First-principles data

HSE06 hybrid DFT predicts that interstitial Ag in amorphous AlN (remark: this method missed its lab check in oxides; a learned potential made the glass; only 3 of 6 sites gave a value; often inside a band) has a standard deviation over sites of the vertical charge transition level above the VBM, charge +1 to +2 of 0.43 eV. HSE06 hybrid DFT predicts that Cu incorporated on the Hf site (Cu<sub>Hf</sub>) in melt-quenched amorphous Al<sub>2</sub>HfO<sub>5</sub> (remark: this method missed its lab check; a learned potential made the glass; only 3 of 6 sites gave a value) has a standard deviation over sites of the vertical charge transition level above the VBM, charge -1 to 0 of 0.12 eV.